Calculated properties

Calculations on KRbMg2As2 (space group P4mm) with r2SCAN meta-GGA yield a lowest Γ-point phonon frequency excluding acoustic modes (imaginary reported as negative) of 78.96 cm^-1, an average lattice thermal conductivity at room temperature of 3.049 W/(m·K), a κ_L (⊥ c, 300 K) of 4.070 W/(m·K), a κ_L along the c axis at room temperature of 1.006 W/(m·K) and a κ_l,avg (300 K, no isotope scattering) of 3.103 W/(m·K).

Calculations on LaMg11 (space group I41/amd) with r2SCAN meta-GGA yield an imaginary part of the dielectric constant due to interband transitions at 0.5 eV of 100, an imaginary part of the dielectric constant due to interband transitions at 0.75 eV of 80, an imaginary part of the dielectric constant due to interband transitions at 1 eV of 85, an imaginary part of the dielectric constant due to interband transitions at 1.25 eV of 63, an imaginary part of the dielectric constant due to interband transitions at 1.5 eV of 37 and an imaginary part of the dielectric constant due to interband transitions at 2 eV of 18.